Computed values

r2SCAN+rVV10 predicts that Cmcm ZrSi2(001) on C2/c NdNbO4(010) has a shortest distance across of 1.82 Å and an interface dipole of 0.94 eV.